{"formula": "AsY", "sg": "P-6m2, hexagonal", "xc": "r²SCAN's bands fitted to HSE06's (with spin-orbit coupling)", "HSE06+SOC band gap of the bands used (negative for band overlap) [eV]": 0.03}